KHCl2 (I4/mcm) by r2SCAN+rVV10 → unit cell volume (Z = 4) 361.6 Å³
InGa₂AlAs₄ (Pm) by DFT (PBEsol) → unit cell volume 193.7 Å³, number of formula units Z 1, volume per atom 24.21 Å³
Ir₂₁AlCd₂ (Immm) by r2SCAN meta-GGA → unit-cell volume 694.9 Å³, number of formula units Z 2
Sn2Ge2SSe3 (Pm) by rev-vdW-DF2 → unit cell volume 199.3 Å³, number of formula units Z 1
tin monoxide (SnO) (Fm3̄m) by r2SCAN meta-GGA → volume of the conventional unit cell (Z = 4) 129.4 Å³, volume per atom 16.18 Å³
Sr4CuAuAs2 (I4mm) by SevenNet-l3i5 (machine-learned potential) → unit-cell volume 906.0 Å³, number of formula units Z 4
WMoN₄ (P2₁) by r2SCAN meta-GGA → cell volume V 122.4 Å³, number of formula units Z 2, volume per atom 10.20 Å³
LiTlZrF6 (P-31c) by r2SCAN meta-GGA → unit cell volume (18 atoms) 306.7 Å³
Al₅Si (P6̄2m) by r2SCAN meta-GGA → volume of the unit cell (6 atoms) 93.54 Å³
Sr8RhAu2 (C2/m) by r2SCAN meta-GGA → unit cell volume 907.6 Å³, number of atoms in the cell 22
Mn₄Ni₂RuPd (I4/mmm) by r2SCAN meta-GGA → cell volume (Z = 2) 207.7 Å³
BiSb₃S₃ (R3̄m) by r2SCAN+D3(BJ) → cell volume (hexagonal axes) 1133 Å³, number of formula units Z 6